Calculated properties

Crystal; Symmetry; Theory; Result
Lu16V15O60(AsO4); I-4m2; r2SCAN; "unit cell volume 2446 Å³; number of formula units Z 2; volume per atom 12.74 Å³"
Ca2ZrTiO6; Fm-3m, #225; rigid-ion Morse (force field); "unit cell volume 505.8 Å³; number of formula units Z 4; volume per atom 12.64 Å³"
Cu2ZnTiS4; I-4, #82; PBEsol; unit cell volume (Z = 2) 293.6 Å³
antiperovskite Sc3InN; Pm-3m, #221; MACE-MPA-0 (machine-learned potential); unit cell volume (Z = 1) 89.65 Å³
TaNb2Ru9; P4/mmm, #123; PBE; "unit cell volume 177.1 Å³; number of formula units Z 1; volume per atom 14.76 Å³"
Ti2Te; I4/mmm, #139; MS2; unit cell volume (6 atoms) 107.1 Å³
Ba2ZrSnO6; P4/mmm, #123; rigid-ion Morse (force field); "unit cell volume 144.3 Å³; number of atoms in the cell 10"
WMn2Pd9; P4/mmm, #123; r2SCAN; "unit cell volume 178.8 Å³; number of atoms in the cell 12"
SrCr2C2; I4/mmm, #139; PET-OMat-S (machine-learned potential); "unit cell volume (10 atoms) 142.5 Å³; volume per atom 14.25 Å³"
sodium telluride (Na2Te); Fm-3m, #225; r2SCAN; "unit cell volume (12 atoms) 387.0 Å³; volume per atom 32.25 Å³"
Na3AlBi2; Ibam, #72; r²SCAN+rVV10; "unit cell volume 695.5 Å³; number of formula units Z 4"
Al5Ga; Cmmm, #65; SG4; unit cell volume (12 atoms) 195.3 Å³
TlNiCl3; Pm-3m, #221; r²SCAN+rVV10; "unit cell volume 109.2 Å³; number of formula units Z 1"
anatase-type zirconium oxide; -; PBE; "unit cell volume (12 atoms) 174.9 Å³; volume per atom 14.57 Å³"
AgZn2O(BO3); P2_1/c, #14; r2SCAN; "unit cell volume 442.2 Å³; number of formula units Z 4"
KAs4O6I; P6/mmm, #191; PBEsol; "unit cell volume 221.2 Å³; number of formula units Z 1"